DFT results

ZnO in F-43m / r2SCAN + SOC (remark: The undoped crystal's own electrons and holes change the coefficient by 10 μV/K or more up to 10¹⁸ per cm³ at 900 K, and the second set's often at heavier doping and lower temperature too. Those values hang on the gap, and on giving electrons and holes the same relaxation time. r2SCAN usually makes a gap too narrow. HSE06 gives these bands a gap of 2.39 eV) / Seebeck coefficient at zero doping and T = 600 K -710 μV K⁻¹ / Seebeck coefficient at zero doping and T = 900 K -447 μV K⁻¹
AgHg₂BS₄ in Pmn2₁, No. 31 / r2SCAN + SOC (remark: The undoped crystal's own electrons and holes change the coefficient by 10 μV/K or more up to 10¹⁸ per cm³ at 900 K, and the second set's often at heavier doping and lower temperature too. Those values hang on the gap, and on giving electrons and holes the same relaxation time. r2SCAN usually makes a gap too narrow. HSE06 gives these bands a gap of 1.63 eV) / Seebeck coefficient at zero doping and T = 600 K -654 μV K⁻¹ / Seebeck coefficient at zero doping and T = 900 K -453 μV K⁻¹
SnGeS₂ in Pmc2₁, No. 26 / HSE06 + SOC / Seebeck coefficient along a at zero doping and T = 600 K 379 μV K⁻¹ / Seebeck coefficient along a at zero doping and T = 900 K 202 μV K⁻¹ / Seebeck coefficient Sb of the undoped material at 600 K -330 μV K⁻¹ / Seebeck coefficient Sb of the undoped material at 900 K -386 μV K⁻¹ / thermopower S (undoped, c direction, 600 K) -575 μV K⁻¹ / thermopower S (undoped, c direction, 900 K) -378 μV K⁻¹
BaAgBiTe₃ in P2₁/m, No. 11 / r2SCAN + SOC (remark: The undoped crystal's own electrons and holes change the coefficient by 10 μV/K or more up to 10¹⁸ per cm³ at 300 K, up to 10¹⁹ at 600 K and up to 10²⁰ at 900 K, and the second set's often at heavier doping and lower temperature too. Those values, of which some even have their sign reversed, hang on the gap, and on giving electrons and holes the same relaxation time. r2SCAN usually makes a gap too narrow. HSE06 gives these bands a gap of 0.54 eV) / intrinsic S(300 K) along the σ_max axis -251 μV K⁻¹ / intrinsic S(600 K) along the σ_max axis -134 μV K⁻¹ / intrinsic S(900 K) along the σ_max axis -96 μV K⁻¹ / zero-doping Seebeck coefficient at 300 K in the second most conductive principal direction -466 μV K⁻¹ / zero-doping Seebeck coefficient at 600 K in the second most conductive principal direction -292 μV K⁻¹ / zero-doping Seebeck coefficient at 900 K in the second most conductive principal direction -223 μV K⁻¹
CaGa₂As₂ in P6₃/mmc, No. 194 / HSE06 + SOC / Seebeck coefficient along a at zero doping and T = 300 K -275 μV K⁻¹ / Seebeck coefficient along a at zero doping and T = 600 K -194 μV K⁻¹ / Seebeck coefficient along a at zero doping and T = 900 K -193 μV K⁻¹ / thermopower S (undoped, c direction, 600 K) 264 μV K⁻¹ / thermopower S (undoped, c direction, 900 K) 202 μV K⁻¹
Ag₃P₁₁ in Cm, No. 8 / r2SCAN + SOC (remark: The undoped crystal's own electrons and holes change the coefficient by 10 μV/K or more up to 10¹⁸ per cm³ at 900 K, and the second set's often at heavier doping and lower temperature too. Those values hang on the gap, and on giving electrons and holes the same relaxation time. r2SCAN usually makes a gap too narrow. HSE06 gives these bands a gap of 1.44 eV) / intrinsic S(600 K) along the σ_max axis 321 μV K⁻¹ / intrinsic S(900 K) along the σ_max axis 212 μV K⁻¹ / zero-doping Seebeck coefficient at 600 K in the second most conductive principal direction -47 μV K⁻¹ / zero-doping Seebeck coefficient at 900 K in the second most conductive principal direction -52 μV K⁻¹ / thermopower S at 600 K (undoped, direction of third-highest electrical conductivity) 208 μV K⁻¹ / thermopower S at 900 K (undoped, direction of third-highest electrical conductivity) 178 μV K⁻¹
ZnIn₃AsTe₄ in P1, No. 1 / r2SCAN + SOC (remark: The undoped crystal's own electrons and holes change the coefficient by 10 μV/K or more up to 10¹⁸ per cm³ at 900 K, and the second set's often at heavier doping and lower temperature too. Those values hang on the gap, and on giving electrons and holes the same relaxation time. r2SCAN usually makes a gap too narrow. HSE06 gives these bands a gap of 1.20 eV) / Seebeck coefficient at zero doping and T = 600 K -488 μV K⁻¹ / Seebeck coefficient at zero doping and T = 900 K -307 μV K⁻¹
WMo₃Te₂Se₆ in P3m1, No. 156 / r2SCAN + SOC (remark: The undoped crystal's own electrons and holes change the coefficient by 10 μV/K or more up to 10¹⁸ per cm³ at 600 K and up to 10²⁰ at 900 K, and the second set's often at heavier doping and lower temperature too. Those values, of which some even have their sign reversed, hang on the gap, and on giving electrons and holes the same relaxation time. r2SCAN usually makes a gap too narrow. HSE06 gives these bands a gap of 0.83 eV) / Seebeck coefficient along a at zero doping and T = 300 K -122 μV K⁻¹ / Seebeck coefficient along a at zero doping and T = 600 K -126 μV K⁻¹ / Seebeck coefficient along a at zero doping and T = 900 K -123 μV K⁻¹
K₂NaInP₂ in Ibam, No. 72 / r2SCAN + SOC / Seebeck coefficient along a at zero doping and T = 900 K -629 μV K⁻¹ / Seebeck coefficient Sb of the undoped material at 900 K -958 μV K⁻¹ / thermopower S (undoped, c direction, 900 K) -793 μV K⁻¹
SrAgScSe₃ in P2₁/m, No. 11 / HSE06 + SOC / Seebeck coefficient at zero doping and T = 900 K -169 μV K⁻¹
SrCuScTe₂S in Cmcm, No. 63 / HSE06 + SOC / Seebeck coefficient along a at zero doping and T = 600 K 63 μV K⁻¹ / Seebeck coefficient along a at zero doping and T = 900 K 20 μV K⁻¹ / Seebeck coefficient Sb of the undoped material at 600 K 63 μV K⁻¹ / Seebeck coefficient Sb of the undoped material at 900 K 91 μV K⁻¹ / thermopower S (undoped, c direction, 600 K) -372 μV K⁻¹ / thermopower S (undoped, c direction, 900 K) -309 μV K⁻¹
Zn2Sn2SbP3 in C2 / r2SCAN + SOC (remark: The undoped crystal's own electrons and holes change the coefficient by 10 μV/K or more up to 10¹⁸ per cm³ at 900 K, and the second set's often at heavier doping and lower temperature too. Those values hang on the gap, and on giving electrons and holes the same relaxation time. r2SCAN usually makes a gap too narrow. HSE06 gives these bands a gap of 1.00 eV) / Seebeck coefficient at zero doping and T = 600 K -270 μV K⁻¹ / Seebeck coefficient at zero doping and T = 900 K -163 μV K⁻¹
HfZrSeS₅ in Pm, No. 6 / r2SCAN + SOC (remark: The undoped crystal's own electrons and holes change the coefficient by 10 μV/K or more up to 10¹⁸ per cm³ at 900 K, and the second set's often at heavier doping and lower temperature too. Those values hang on the gap, and on giving electrons and holes the same relaxation time. r2SCAN usually makes a gap too narrow. HSE06 gives these bands a gap of 1.76 eV) / intrinsic S(600 K) along the σ_max axis 271 μV K⁻¹ / intrinsic S(900 K) along the σ_max axis 170 μV K⁻¹ / zero-doping Seebeck coefficient at 600 K in the second most conductive principal direction -1102 μV K⁻¹ / zero-doping Seebeck coefficient at 900 K in the second most conductive principal direction -822 μV K⁻¹ / thermopower S at 600 K (undoped, direction of third-highest electrical conductivity) 85 μV K⁻¹ / thermopower S at 900 K (undoped, direction of third-highest electrical conductivity) 130 μV K⁻¹
Ag₂SnGeS₄ in Pmn2₁, No. 31 / r2SCAN + SOC / Seebeck coefficient along a at zero doping and T = 900 K 325 μV K⁻¹ / Seebeck coefficient Sb of the undoped material at 900 K 379 μV K⁻¹ / thermopower S (undoped, c direction, 900 K) -857 μV K⁻¹
bismuth oxytelluride (Bi₂O₂Te) in I4/mmm, No. 139 / HSE06 + SOC / Seebeck coefficient along a at zero doping and T = 300 K 36 μV K⁻¹ / Seebeck coefficient along a at zero doping and T = 600 K 17 μV K⁻¹ / Seebeck coefficient along a at zero doping and T = 900 K 4 μV K⁻¹ / thermopower S (undoped, c direction, 300 K) -207 μV K⁻¹ / thermopower S (undoped, c direction, 600 K) -186 μV K⁻¹ / thermopower S (undoped, c direction, 900 K) -179 μV K⁻¹
Rb₂Se₂ in P6̄2m, No. 189 / r2SCAN + SOC (remark: The undoped crystal's own electrons and holes change the coefficient by 10 μV/K or more up to 10¹⁹ per cm³ at 900 K, and the second set's often at heavier doping and lower temperature too. Those values hang on the gap, and on giving electrons and holes the same relaxation time. r2SCAN usually makes a gap too narrow. HSE06 gives these bands a gap of 1.74 eV) / Seebeck coefficient at zero doping and T = 600 K -784 μV K⁻¹ / Seebeck coefficient at zero doping and T = 900 K -593 μV K⁻¹
Ag₂CdGeS₄ in Pmn2₁, No. 31 / HSE06 + SOC / Seebeck coefficient at zero doping and T = 900 K -715 μV K⁻¹
Ag3TaTe4 in P-43m / r2SCAN + SOC / Seebeck coefficient at zero doping and T = 900 K 411 μV K⁻¹
K₂Ni₃S₄ in Fddd, No. 70 / r2SCAN + SOC (remark: The undoped crystal's own electrons and holes change the coefficient by 10 μV/K or more up to 10¹⁸ per cm³ at 600 K and up to 10¹⁹ at 900 K, and the second set's often at heavier doping and lower temperature too. Those values, of which some even have their sign reversed, hang on the gap, and on giving electrons and holes the same relaxation time. r2SCAN usually makes a gap too narrow. HSE06 gives these bands a gap of 2.20 eV) / Seebeck coefficient along a at zero doping and T = 600 K -138 μV K⁻¹ / Seebeck coefficient along a at zero doping and T = 900 K -196 μV K⁻¹ / Seebeck coefficient Sb of the undoped material at 600 K -288 μV K⁻¹ / Seebeck coefficient Sb of the undoped material at 900 K -261 μV K⁻¹ / thermopower S (undoped, c direction, 600 K) -961 μV K⁻¹
Bi₄Te₃Se₃ in Cm, No. 8 / r2SCAN + SOC (remark: The undoped crystal's own electrons and holes change the coefficient by 10 μV/K or more up to 10¹⁸ per cm³ at 300 K, up to 10¹⁹ at 600 K and up to 10²⁰ at 900 K, and the second set's often at heavier doping and lower temperature too. Those values, of which some even have their sign reversed, hang on the gap, and on giving electrons and holes the same relaxation time. r2SCAN usually makes a gap too narrow. HSE06 gives these bands a gap of 0.21 eV) / Seebeck coefficient at zero doping and T = 300 K -5 μV K⁻¹ / Seebeck coefficient at zero doping and T = 600 K -12 μV K⁻¹
Sr₂PdF₆ in Cmce, No. 64 / r2SCAN + SOC (remark: The holes are so heavy that they may hop rather than move in bands, which the calculation assumes) / Seebeck coefficient Sb of the undoped material at 900 K -103 μV K⁻¹ / thermopower S (undoped, c direction, 900 K) -188 μV K⁻¹
CuPtRhS₄ in Imma, No. 74 / r2SCAN + SOC (remark: The undoped crystal's own electrons and holes change the coefficient by 10 μV/K or more up to 10¹⁹ per cm³ at 600 K and up to 10²⁰ at 900 K, and the second set's often at heavier doping and lower temperature too. Those values, of which some even have their sign reversed, hang on the gap, and on giving electrons and holes the same relaxation time. r2SCAN usually makes a gap too narrow. HSE06 gives these bands a gap of 1.32 eV) / Seebeck coefficient along a at zero doping and T = 600 K -348 μV K⁻¹ / Seebeck coefficient along a at zero doping and T = 900 K -266 μV K⁻¹ / Seebeck coefficient Sb of the undoped material at 600 K -485 μV K⁻¹ / Seebeck coefficient Sb of the undoped material at 900 K -354 μV K⁻¹ / thermopower S (undoped, c direction, 600 K) -484 μV K⁻¹ / thermopower S (undoped, c direction, 900 K) -343 μV K⁻¹
HfZrTiNi₂Pd₂As₄ in Pm, No. 6 / r2SCAN + SOC (remark: The undoped crystal's own electrons and holes change the coefficient by 10 μV/K or more up to 10²⁰ per cm³ at 300 K, up to 10²¹ at 600 K and up to 10²¹ at 900 K, and the second set's often at heavier doping and lower temperature too. Those values, of which some even have their sign reversed, hang on the overlap, and on giving electrons and holes the same relaxation time. r2SCAN can close a real gap. HSE06 gives these bands no gap) / Seebeck coefficient at zero doping and T = 300 K 0 μV K⁻¹ / Seebeck coefficient at zero doping and T = 600 K -4 μV K⁻¹ / Seebeck coefficient at zero doping and T = 900 K -6 μV K⁻¹
Ge₃TeSe₂ in P3m1, No. 156 / HSE06 + SOC / Seebeck coefficient along a at zero doping and T = 300 K 228 μV K⁻¹ / Seebeck coefficient along a at zero doping and T = 600 K 67 μV K⁻¹ / thermopower S (undoped, c direction, 300 K) -884 μV K⁻¹ / thermopower S (undoped, c direction, 600 K) -480 μV K⁻¹ / thermopower S (undoped, c direction, 900 K) -308 μV K⁻¹